Computed values

At the r²SCAN+rVV10 level, orthorhombic NaLiPo (space group Pnma, No. 62) shows a volume of the unit cell of 313.6 Å³ and a number of atoms in the cell of 12.
At the r²SCAN level, ThCoSb (space group P63mc) shows a unit cell volume of 135.5 Å³, a number of atoms in the cell of 6 and a volume per atom of 22.59 Å³.
At the rev-vdW-DF2 level, trigonal BTeF (space group P3m1, No. 156) shows a unit cell volume of 59.19 Å³ and a number of formula units Z of 1.
According to r²SCAN+rVV10, monoclinic Tl3Pu2Br8 (space group C2/m, No. 12) has a unit-cell volume (Z = 2) of 938.6 Å³.
At the r²SCAN level, CsCdAlSe3 (space group P2221) shows a unit-cell volume (Z = 2) of 357.4 Å³.
At the PBE+U level, MnPtF4 (space group I4/mcm) shows a cell volume V of 312.7 Å³ and a number of atoms in the cell of 24.
At the r²SCAN+rVV10 level, CaZn (space group Pm-3m) shows a unit cell volume (2 atoms) of 47.95 Å³.
At the SevenNet-0 (machine-learned potential) level, AgAuSn8 (space group C222) (remark: doubtful: it relaxed to a cell whose proportions differ from the given one's by over 8%) shows a unit cell volume (20 atoms) of 533.5 Å³.
At the r²SCAN level, trigonal AgZnScF6 (space group P-31c, No. 163) shows a unit-cell volume (18 atoms) of 256.9 Å³.
At the GGA-PBEsol level, tetragonal ordered Fe3Sn0.5Ge0.5 (space group P4/mmm, No. 123) shows a unit-cell volume (8 atoms) of 98.34 Å³.
At the r²SCAN level, KAu4 (space group I4/mmm) shows a cell volume V (10 atoms) of 218.5 Å³ and a volume per atom of 21.85 Å³.
According to r²SCAN, orthorhombic Be2PI (space group Pna21, No. 33) has a unit cell volume of 320.2 Å³, a number of formula units Z of 4 and a volume per atom of 20.01 Å³.
At the r²SCAN+rVV10 level, orthorhombic TlBa2BiS4 (space group Cmmm, No. 65) shows a volume of the unit cell (Z = 2) of 476.6 Å³.
At the GGA-PBEsol level, LuPt2Si2 (space group I4/mmm) shows a unit-cell volume (10 atoms) of 164.7 Å³.
According to PET-OMat-S (machine-learned potential), rhombohedral PtMnPb2O6 (space group R-3, No. 148) has a volume of the unit cell (hexagonal axes, 30 atoms) of 394.9 Å³.
At the LAK level, half-Heusler TiPtSn (space group F-43m) shows a unit cell volume (Z = 4) of 244.8 Å³.
According to r²SCAN+rVV10, monoclinic Ge4Se7F2 (space group C2, No. 5) has a cell volume of 2037 Å³ and a number of atoms in the cell of 78.
According to r²SCAN+rVV10, monoclinic Ti2Ni3 (space group C2/m, No. 12) has a conventional cell volume of 124.1 Å³ and a number of atoms in the cell of 10.
At the PET-MAD-S 1.6 (machine-learned potential) level, orthorhombic Zn3PbSn2As5P (space group I212121, No. 24) shows a unit cell volume (Z = 4) of 1214 Å³.
According to r²SCAN+rVV10, C16H4F10N4 (space group P-1) has a cell volume V (34 atoms) of 350.2 Å³.
At the HISS level, rhombohedral ordered Mg0.2Hg0.8Te (space group R3m, No. 160) shows a volume of the conventional unit cell (hexagonal axes) of 1031 Å³ and a number of atoms in the cell of 30.
According to r²SCAN, monoclinic K4Au3F13 (space group C2/m, No. 12) has a unit cell volume of 748.0 Å³, a number of atoms in the cell of 40 and a volume per atom of 18.70 Å³.
According to r²SCAN+rVV10, triclinic C6H22BiCl6N3O (space group P-1, No. 2) has a volume of the conventional unit cell of 845.5 Å³ and a number of atoms in the cell of 78.
At the HISS level, hexagonal Al3AsSb2 (space group P63mc, No. 186) shows a volume of the conventional unit cell of 322.1 Å³, a number of atoms in the cell of 12 and a volume per atom of 26.84 Å³.
According to GGA-PBE, LiBC (space group P63/mmc) has a unit-cell volume of 45.88 Å³ and a number of formula units Z of 2.
According to GGA-PBE, hexagonal InGa2P3 (space group P63mc, No. 186) has a conventional cell volume of 272.0 Å³ and a number of formula units Z of 2.
According to SevenNet-0 (machine-learned potential), tetragonal HoAsO4 (space group I41/amd, No. 141) has a cell volume V of 321.8 Å³, a number of atoms in the cell of 24 and a volume per atom of 13.41 Å³.
According to GGA-PBEsol, monoclinic YNbO4 (space group P21, No. 4) has a unit cell volume of 141.2 Å³ and a number of formula units Z of 2.
At the r²SCAN level, orthorhombic La4NiPdN4 (space group Cmmm, No. 65) shows a cell volume (20 atoms) of 349.5 Å³.
According to GGA-PBEsol, cubic TaWTi2 (space group F-43m, No. 216) has a unit cell volume of 261.6 Å³ and a number of atoms in the cell of 16.
At the r²SCAN level, tetragonal TiIr4Ge3 (space group I4/mmm, No. 139) shows a volume of the conventional unit cell of 233.7 Å³ and a number of atoms in the cell of 16.
At the r²SCAN level, Mo3Zn3C (space group Fd-3m) shows a conventional cell volume of 1448 Å³ and a number of formula units Z of 16.